Computed values

DFT-r2SCAN gives Ba3SrNb2O9 (space group P-3m1) a VB1–VB2 splitting of 0.02 eV.

DFT-r2SCAN predicts that SmBi2O4I (space group P4/mmm) has a VB1–VB2 splitting of 0.18 eV.

r2SCAN+rVV10 predicts that SrCaCe2As4 (space group P2/m) has a VB1–VB2 splitting of 0.00 eV.

r2SCAN+rVV10 gives MgInGaTe4 (space group I-4, No. 82) a VB1–VB2 splitting of 0.00 eV.

DFT-r2SCAN predicts that K4(O2)F6 (space group P-1, No. 2) has a VB1–VB2 splitting of 0.00 eV.

r2SCAN+rVV10 gives Sr3Er2UAs6 (space group C2/m, No. 12) a VB1–VB2 splitting of 0.01 eV.

DFT-r2SCAN gives Li2MgPt2O6 (space group C2/m, No. 12) a VB1–VB2 splitting of 0.09 eV.

DFT-r2SCAN predicts that Rb6Zn2O5 (space group C2/m, No. 12) has a VB1–VB2 splitting of 0.00 eV.

r2SCAN+rVV10 predicts that Bi2Te2S (space group P2_1/m, No. 11) has a VB1–VB2 splitting of 0.04 eV.

r2SCAN+rVV10 gives Sr2CaBiP (space group P4/mmm, No. 123) a VB1–VB2 splitting of 0.00 eV.

r2SCAN+rVV10 gives C16H26O2S2 (space group P-1, No. 2) a VB1–VB2 splitting of 0.06 eV.

r2SCAN+rVV10 gives C13H13AgN4O4S (space group P-1, No. 2) a VB1–VB2 splitting of 0.07 eV.

DFT-r2SCAN predicts that CeCuNTe (space group P4/nmm, No. 129) has a VB1–VB2 splitting of 0.00 eV.

DFT-r2SCAN predicts that RaTa6O16 (space group Amm2, No. 38) has a VB1–VB2 splitting of 0.12 eV.

r2SCAN+rVV10 predicts that Sr2BiI (space group R-3m, No. 166) has a VB1–VB2 splitting of 0.00 eV.

DFT-r2SCAN predicts that KHgScF6 (space group P-31c, No. 163) has a VB1–VB2 splitting of 0.00 eV.

r2SCAN+rVV10 gives C3H11NO7P2Zn (space group P-1, No. 2) a VB1–VB2 splitting of 0.11 eV.

DFT-r2SCAN predicts that Mg(IO3)2 (space group P2_1, No. 4) has a VB1–VB2 splitting of 0.00 eV.

DFT-r2SCAN gives SrV2SiO8 (space group P-3, No. 147) a VB1–VB2 splitting of 0.18 eV.

r2SCAN+rVV10 gives K3TeS2 (space group P-62m, No. 189) a VB1–VB2 splitting of 0.00 eV.

r2SCAN+rVV10 gives TlSrLaBr6 (space group P-31c, No. 163) a VB1–VB2 splitting of 0.37 eV.

DFT-r2SCAN predicts that MgGaBO4 (space group Cmcm, No. 63) has a VB1–VB2 splitting of 0.28 eV.

r2SCAN+U predicts that CoAl3O6 (space group R3, No. 146) has a VB1–VB2 splitting of 0.10 eV.

DFT-r2SCAN gives NaGaCr2O8 (space group C2/m, No. 12) a VB1–VB2 splitting of 0.16 eV.